Computed values

Compound & Space group & Theory & Remark & Result \\
\hline
monoclinic SrLaRu$_{4}$As$_{4}$ & C2/m & DFT (PBEsol) & - & unit cell volume (20 atoms) 371.2 Å³ \\
rhombohedral BaTiO$_{3}$ & - & rigid-ion Morse (force field) & doubtful & unit cell volume (hexagonal axes) 192.3 Å³; number of formula units Z 3; volume per atom 12.82 Å³ \\